Compound  Symmetry  Case  Theory  Remark  Result
Cs3I8PbTl3  R-3m  -  r2SCAN+rVV10  -  energy above hull 55 meV/atom; cohesive energy 2.72 eV/atom; density 4.87 g/cm³; formation energy with spin-orbit coupling -1.056 eV/atom
CrLaO4  I41/amd  -  r2SCAN+U  -  mean phonon frequency (La) 136 cm-1; mean phonon frequency (Cr) 397 cm-1; mean phonon frequency (O) 400 cm-1
Al8Rh2Ru  Immm  -  r2SCAN meta-GGA  -  electrons per atom (filled shells, Ru 4d) 7.7; band centre from the Fermi level (filled shells, Ru 4d) -3.06 eV; electrons per atom (filled shells, Rh 4d) 8.5; band centre from the Fermi level (filled shells, Rh 4d) -3.69 eV; electrons per atom (filled shells, Al 3p) 2.1; band centre from the Fermi level (filled shells, Al 3p) -4.64 eV
ZrRuRhGa  F-43m  +3.38% shear strain between [110] and [001]  r2SCAN meta-GGA  -  lowest optical phonon at the zone centre (negative if imaginary) 166.5 cm⁻¹
Ba2BiK2Sb  P-4m2  -  DFT (PBEsol)  doubtful  static dielectric constant 10.0
Al3Zn2  C2/m  -  r2SCAN meta-GGA  -  states at the Fermi level per eV per atom of its element (Zn 3d) 0.013; states at the Fermi level per eV per atom of its element (Al 3p) 0.30
AmI2O8  P21/c  -  r2SCAN+rVV10  -  field gradient Vzz (I) -57.3 ×10²¹ V/m²; field gradient's asymmetry (I) 0.31; quadrupole coupling size (I) 954 MHz; highest NQR line (I) 281 MHz
BaCa2MgO8Si2  P-3  Ca(2p3/2) photoemission peak  HSE06 hybrid DFT  -  binding energy from the valence band top 343.14 eV